When TiSiO4 (F-43m) is calculated with derived from HSE06, and from the study of self-trapping (r2SCAN, with the carrier's self-interaction removed), with any spin-orbit correction, the calculated self-trapped electron level above the VBM (any SOC correction included in the gap) is 4.11 eV.

We ran derived from HSE06, and from the study of self-trapping (r2SCAN, with the carrier's self-interaction removed), with any spin-orbit correction on Li$_{4}$V$_{2}$O$_{7}$ (P2$_{1}$2$_{1}$2$_{1}$, orthorhombic) and found that its calculated self-trapped electron level above the VBM (any SOC correction included in the gap) is 2.99 eV.